Simulation summary

1. GaAlSeS (space group P3m1), under biaxial strain of -1% in the (0001) plane: r²SCAN+D3(BJ) strain normal to the (0001) plane 0.663 %
2. ZnAlAsS (space group R3m), under biaxial strain of -3.6% in the (0001) plane: r2SCAN strain normal to the (0001) plane 1.984 %
3. Sr2CaO3 (space group P-3m1), +0.5% biaxial strain in the (0001) plane: r2SCAN strain normal to the (0001) plane -0.323 %
4. Sn₂Ge₂STe₃ (space group R3m), under biaxial strain of +3% in the (0001) plane: r2SCAN strain normal to the (0001) plane -3.607 %
5. ScAlN₂ (space group P3m1), under biaxial strain of -1.6% in the (0001) plane: r2SCAN strain normal to the (0001) plane 1.603 %
6. Sc₃In₃GaN₇ (space group R3m), under biaxial strain of -0.5% in the (0001) plane: r2SCAN strain normal to the (0001) plane 0.233 %
7. In₅GaSe₃S₃ (space group P3m1), under biaxial strain of +2.25% in the (0001) plane: r²SCAN+D3(BJ) strain normal to the (0001) plane -1.730 %